rVV10 gives a 2D sheet of ZnPS₃ (R-3) (4 layers) a VBM depth below vacuum of 6.24 eV. HSE gives the (100) surface plane of aluminium cyclohexaphosphate (AlP₃O₉) (outermost layer 2 O, subsurface Al, from the bulk band edges) a VBM depth below vacuum of 9.21 eV. r2SCAN+rVV10 predicts that the (001) surface plane of BaS₃ (P2₁2₁2) (outermost layer S, subsurface S and BaS, from the bulk band edges) has a VBM depth below vacuum of 5.71 eV. r2SCAN+D3(BJ)-ATM+SOC predicts that a 2D sheet of ordered InSe₀.₅S₀.₅ (Pmn2₁) (1 layer) has a VBM depth below vacuum of 6.39 eV. r²SCAN gives the (010) surface plane of SrRh₂(P₂O₇)₂ (P-1) (outermost layer a half layer of SrRh, subsurface O, from the bulk band edges) a VBM depth below vacuum of 4.49 eV. HSE gives the (011) surface plane of ZrNF (P2₁/c) (outermost layer F, subsurface ZrN₂, from the bulk band edges) a VBM depth below vacuum of 5.62 eV. HSEsol gives a 2D sheet of GeAs₂ (Pbam) (2 layers) a VBM depth below vacuum of 5.27 eV. HSE predicts that the (010) surface plane of beta-Zn₂P₂O₇ (C2/m) (outermost layer Zn, subsurface 2 O, from the bulk band edges) has a VBM depth below vacuum of 8.06 eV. r²SCAN gives the (110) surface plane of clinoenstatite-type MgGeO₃ a VBM depth below vacuum of 7.25 eV. r2SCAN+rVV10 gives the (010) surface plane of Tl₂HgSe₂ (Pbam) (11.4 Å film) a VBM depth below vacuum of 5.33 eV. r²SCAN predicts that the (130) surface plane of BaSbO₂Cl (Cmcm) (outermost layer Cl, subsurface SbO₂, from the bulk band edges) has a VBM depth below vacuum of 5.12 eV. HSE predicts that the (010) surface of RbNa4I5 (C2/m) (9.3 Å film) has a VBM depth below vacuum of 6.22 eV. HSE03 predicts that the (110) surface plane of ZrSnS₄ (Imma) (7.7 Å film) has a VBM depth below vacuum of 6.65 eV. HSE gives the (100) surface plane of LaCuMgS₃ (P2₁/m) (outermost layer S, subsurface Mg, from the bulk band edges) a VBM depth below vacuum of 6.09 eV. r2SCAN+rVV10 gives the (110) surface of CuAt (F-43m) a VBM depth below vacuum of 4.68 eV. r2SCAN+rVV10 predicts that the (100) surface plane of Te₃SeO₈ (P-1) (outermost layer O, subsurface O, a half layer of Te and SeO, from the bulk band edges) has a VBM depth below vacuum of 6.36 eV. r2SCAN+rVV10 predicts that the (0001) surface of NaPt2S3 (R-3m) has a VBM depth below vacuum of 4.17 eV. r2SCAN+rVV10 gives the (001) surface plane of Sr₃AlSb₂P (Cmce) a VBM depth below vacuum of 3.92 eV. HSE predicts that the (101) surface plane of MgNiO₂ (I4₁/amd) (outermost layer NiO, subsurface MgO, from the bulk band edges) has a VBM depth below vacuum of 6.25 eV. r²SCAN gives the (010) surface of MgZn3O4 (Pmn21) (ending in Zn2O2 over MgZnO2, from the bulk band edges) a VBM depth below vacuum of 6.43 eV. HSE gives the (100) surface plane of CdSiN₂ (Pna2₁) (outermost layer N, subsurface CdSi, from the bulk band edges) a VBM depth below vacuum of 5.97 eV. HSE predicts that the (10-14) surface plane of CaLa₂ZrO₆ (R-3) (outermost layer 2 O, subsurface LaO, from the bulk band edges) has a VBM depth below vacuum of 6.40 eV. GGA-PBEsol predicts that a sheet of MnPt3O8 has a VBM depth below vacuum of 7.00 eV. r²SCAN gives the (010) surface plane of CaZn₃F₈ (Cm) (outermost layer CaZn₃F₈, subsurface CaZn₃F₈, from the bulk band edges) a VBM depth below vacuum of 7.56 eV.